Simulation summary

According to DFT (PBEsol), Zr substituting for Ti in TiCu2Al4 [R3m] (1 in 4) has an average DOS within approximately ±0.4 eV of the Fermi level of 0.503 states/eV per atom.
At the r2SCAN+SOC level, HfPd5Cu2 [C2/m] shows an average DOS within approximately ±0.4 eV of the Fermi level of 0.256 states/eV per atom.
According to HSE06 hybrid DFT, MgLa7 [#225] has an average DOS within approximately ±0.4 eV of the Fermi level of 1.024 states/eV per atom.
According to DFT-LDA, Sc2IrNi2Pt [C2/c] has an average DOS within approximately ±0.4 eV of the Fermi level of 0.867 states/eV per atom.
At the DFT-LDA level, L12 VPd3 (spins up-up-down-down) shows an average DOS within approximately ±0.4 eV of the Fermi level of 1.295 states/eV per atom, a largest on-site spin moment of 0.989 Bohr magnetons and an energy relative to the ferromagnetically initialized solution of 91.71 meV per V atom.
According to r2SCAN meta-GGA, Ti5Co6Cu [Immm] (+1.5% uniaxial strain along [001]) has an average DOS within approximately ±0.4 eV of the Fermi level of 0.886 states/eV per atom, a strain energy of 1.076 meV atom⁻¹ and a stress along the uniaxial loading direction (positive for tension) of 1.619 GPa.
According to r2SCAN meta-GGA, RhCu8 [#139] has an average DOS within approximately ±0.4 eV of the Fermi level of 0.443 states/eV per atom.
At the r2SCAN meta-GGA level, SnCSi6 [#8] shows an average DOS within approximately ±0.4 eV of the Fermi level of 0.128 states/eV per atom and a highest Γ-point phonon frequency of the simulation cell of 716.6 cm⁻¹.